optB86b-vdW run on L12 TiPt3 [Pm-3m], +2% uniaxial strain along [111] finished: DOS within ~0.2 eV of EF = 0.473 states/eV per atom, average band velocity magnitude at EF = 2.397 10⁵ m/s, energy difference ΔE with respect to the unstrained lattice = 6.581 meV atom⁻¹, uniaxial stress (tension positive) = 6.987 GPa
HSE06 run on a-O0.6Y0.4, zirconium substituting for yttrium, mean value for the sites sampled (remark: this method failed its lab check; a learned potential made the glass) finished: ε(+1/0) − Ev = 4.83 eV, donor ionization energy (+1/0) = 0.37 eV, acceptor ionization energy (0/-1) = 4.71 eV, Ec − ε(0/-1) = 0.49 eV
r²SCAN with HSE06 band edges run on Ba3NF3 [P2_1/m] finished: p-type Fermi-level pinning energy relative to the valence band maximum = 1.12 eV, n-type doping limit (E_CBM − EF) = 0.36 eV
r2SCAN run on Si9O17 [P3_1] finished: hole self-trapping energy = 0.39 eV, depth of the hole polaron level = 1.54 eV
r2SCAN run on BiGaV2O8 [P-3m1] (remark: has imaginary modes) finished: high-frequency dielectric constant ε∞ = 4.36, real part of the refractive index = 2.09, birefringence = 0.202, below-gap reflectance = 0.124, electronic polarizability αe = 20.9 Å³ per formula unit, wavenumber of the highest-lying longitudinal polar phonon = 990 cm⁻¹
r2SCAN run on Mn2Ga2Se5, free-standing 2D crystal (remark: not the ground state) finished: largest on-site spin moment = 4.525 μB
r²SCAN+rVV10 run on hexagonal vanadium phosphide (10-10)/cubic rhodium silicide (110) junction finished: interface separation energy = 2.36 J/m2, smallest cross-interface atomic separation = 2.25 angstrom, work function of VP minus that of RhSi = -0.16 eV
r²SCAN with HSE06 band edges run on La(CN2)Cl [P2_1/m], praseodymium substituting for lanthanum, at the chemical potentials of the host's decomposition phases (remark: further charges may be stable) finished: defect formation energy at the valence band maximum (q = 0) = 0.02 eV, defect formation energy at the valence band maximum (q = -2) = 8.69 eV
r2SCAN run on PdGeF6 [P-31c] finished: Pugh's ductility index (B/G) = 1.73, longitudinal sound velocity = 4.30 km s⁻¹, transverse sound velocity = 2.45 km s⁻¹, average sound speed v_avg = 2.73 km s⁻¹, Debye temperature θD = 353 K, κ_min = 0.97 W/(m K)
r2SCAN run on HfTiNb6 [Cmmm] finished: average Bader charge of Hf = 0.61 e, average Bader charge of Ti = 0.88 e, average Bader charge of Nb = -0.25 e
r2SCAN run on PtPdGeSi [Pm], -1% uniaxial strain along [001] finished: cell volume per atom = 15.6 Å^3/atom
r2SCAN run on In3Al2P3As2 [R3m], under 4 GPa pressure finished: directionally averaged hole effective mass (harmonic mean) = 0.250 mₑ
r2SCAN run on LiSiBO4 [Pc], (110)-oriented surface finished: surface energy per unit area = 0.87 J/m2
r2SCAN run on MgInGa [F-43m] finished: stiffness matrix element C11 = 83.2 GPa, stiffness matrix element C12 = 35.2 GPa, stiffness matrix element C44 = 29.4 GPa
r²SCAN + spin-orbit coupling run on AgTeSe3 [C2/m] (remark: The undoped crystal's own electrons and holes change the coefficient by 10 μV/K or more up to 10²⁰ per cm³ at 300 K, up to 10²⁰ at 600 K and up to 10²¹ at 900 K, and the second set's often at heavier doping and lower temperature too. Those values, of which some even have their sign reversed, hang on the overlap, and on giving electrons and holes the same relaxation time. r2SCAN can close a real gap. HSE06 gives these bands a gap of 0.16 eV) finished: thermopower of the undoped material at 300 K assuming DOS-proportional scattering = -75 μV/K, thermopower of the undoped material at 600 K assuming DOS-proportional scattering = -61 μV/K, thermopower of the undoped material at 900 K assuming DOS-proportional scattering = -40 μV/K
DD-RSH-CAM with spin-orbit coupling run on CaRh2O4 [Pnma] finished: calculated bandgap energy = 3.40 eV